Computed values

We ran r2SCAN+rVV10 on RbSrCl3 (space group Pnma, no. 62) and found that its energy above the convex hull is 33 meV per atom, its cohesive energy per atom is 4.00 eV/atom and its D_calc is 2.85 g/cm³.